First-principles data

crystal & symmetry & case & theory & remark & result \\
\hline
GeSeS & P2/m & on the lattice of SiSeS & r²SCAN+D3(BJ) & - & lowest optical phonon frequency at Γ (imaginary shown as negative) 100.6 cm⁻¹ \\
tetragonal ordered LaIn$_{0.5}$Al$_{0.5}$ & No. 123 & - & HSE06 & - & lowest optical phonon frequency at Γ (imaginary shown as negative) 79.65 cm⁻¹ \\
ZrV2N & P4/nmm & - & SevenNet-l3i5 (machine-learned potential) & - & lowest optical phonon frequency at Γ (imaginary shown as negative) 72.67 cm⁻¹ \\
Cs2CdGeS4 & I-4 & - & MACE-MPA-0 (machine-learned potential) & - & lowest optical phonon frequency at Γ (imaginary shown as negative) 38.02 cm⁻¹ \\
2H-SnS$_2$ & - & (10$\bar{1}$0) in-plane biaxial strain of +0.8% & CHGNet 0.3.0+D3(BJ) (machine-learned potential) & - & lowest optical phonon frequency at Γ (imaginary shown as negative) 145.8 cm⁻¹ \\
monoclinic ordered Zn$_{0.5}$Cd$_{0.25}$Hg$_{0.25}$S$_{0.75}$Se$_{0.25}$ & No. 6 & (001) in-plane biaxial strain of +2.4% & HSE06 & - & lowest optical phonon frequency at Γ (imaginary shown as negative) 35.05 cm⁻¹ \\
rhombohedral Al$_4$N$_3$As & No. 166 & - & PET-OMAD-S (machine-learned potential) & - & lowest optical phonon frequency at Γ (imaginary shown as negative) 41.46 cm⁻¹ \\
cubic Mg$_3$PCl$_3$ & No. 221 & - & BEEF-vdW & - & lowest optical phonon frequency at Γ (imaginary shown as negative) 45.11 cm⁻¹ \\
monoclinic BiAsTe$_3$ & No. 8 & - & LDA & - & lowest optical phonon frequency at Γ (imaginary shown as negative) 36.42 cm⁻¹ \\
tetragonal Fr$_2$ZnF$_5$ & No. 123 & +2% uniaxial deformation along [110] & PET-MAD-S 1.6 (machine-learned potential) & - & lowest optical phonon frequency at Γ (imaginary shown as negative) 37.63 cm⁻¹ \\
monoclinic ordered MgScMo$_{0.5}$W$_{0.5}$O$_4$ & No. 12 & -1.5% uniaxial deformation along [010] & r²SCAN & not the ground state & lowest optical phonon frequency at Γ (imaginary shown as negative) -267.0 cm⁻¹ \\
rhombohedral Ba$_2$Pt$_2$Zn & No. 166 & - & r²SCAN & - & lowest optical phonon frequency at Γ (imaginary shown as negative) 47.69 cm⁻¹ \\
orthorhombic BeZnTe$_2$ & No. 31 & -1.2% uniaxial deformation along [001] & r²SCAN & - & lowest optical phonon frequency at Γ (imaginary shown as negative) 55.72 cm⁻¹; average electronic part of the relative permittivity 7.369; directionally averaged long-wavelength refractive index 2.715 \\
orthorhombic ordered Cd$_{0.25}$Zn$_{0.75}$Se$_{0.25}$Te$_{0.25}$S$_{0.5}$ & No. 25 & - & HSE06 & - & lowest optical phonon frequency at Γ (imaginary shown as negative) 49.93 cm⁻¹ \\
monoclinic Ca$_2$AlF$_8$ & No. 12 & applied [100]–[010] shear of +1.5% & HSE06 & - & lowest optical phonon frequency at Γ (imaginary shown as negative) 91.90 cm⁻¹ \\
orthorhombic TaMo$_5$ & No. 65 & under 5 GPa pressure & r²SCAN & - & lowest optical phonon frequency at Γ (imaginary shown as negative) 165.7 cm⁻¹ \\